[r²SCAN+rVV10] C₂₁H₁₃N₃O₂ (space group P1̄): me* (DOS) = 7.8 m_0, conduction band effective density of states Nc at 300 K = 5.4e+20 per cm³, ΔE to next CB = 0.17 eV, hole effective mass mp* = 8.8 m_0, mh* (DOS) = 7.4 m_0, effective density of states for holes at T = 300 K = 5.1e+20 per cm³
[r²SCAN + spin-orbit coupling] tantalum iron ruthenium boride Ta₂FeRu₅B₂ (space group P4/mbm): orbital moment μL of Fe for spins parallel to the c axis = 0.049 Bohr magnetons
[r2SCAN meta-GGA] scandium aluminum nitride Sc₂AlN (space group C2/c): mean Bader atomic volume of scandium = 11.0 Å³, mean Bader atomic volume of aluminum = 28.1 Å³, mean Bader atomic volume of nitrogen = 14.5 Å³
[r²SCAN+rVV10] amorphous As21Ge5Te74 (remark: a learned potential made the glass): density d = 5.48 g cm⁻³
[TASK] CBr₄ (space group I4̄2m): calculated direct band gap = 3.759 eV
[r²SCAN + spin-orbit coupling] zinc titanium oxide Zn₂Ti₃O₈ (space group P4₃32), electron transport: thermoelectric power at 300 K and a carrier density of 1e+18 cm⁻³ = -482 μV/K, thermoelectric power at 300 K and a carrier density of 1e+19 cm⁻³ = -287 μV/K, thermoelectric power at 300 K and a carrier density of 1e+20 cm⁻³ = -118 μV/K
[r2SCAN meta-GGA] yttrium niobium iridium antimonide YNbIr₂Sb₂ (space group Pmn2₁): formation energy = -0.89 eV atom⁻¹
[r2SCAN meta-GGA] magnesium zirconium titanium carbide MgZr₂TiC (space group P4/mmm): bare intraband plasma frequency ħω_p = 1.73 eV, smallest principal Drude plasma energy ħω_p = 1.43 eV, lowest plasmon frequency = 15.92 eV, solar absorptivity of the opaque material = 49 %, daylight transmission at 10 nm thickness = 25 %, hyperbolic window width = 0.00 eV